Calculated properties

TiNbSi4 (C2/m) by DFT-r2SCAN → cell volume (24 atoms) 349.5 Å³
PbMgSSe (Pmm2) by DFT-r2SCAN → unit-cell volume 121.7 Å³, number of formula units Z 1
C4N6 (Cmce) by HSE06+D3(BJ) → volume of the conventional unit cell 571.5 Å³, number of formula units Z 4, volume per atom 14.29 Å³
brannerite-type MgV2O6 by PBE+D3 → volume of the conventional unit cell 205.2 Å³, number of atoms in the cell 18, volume per atom 11.40 Å³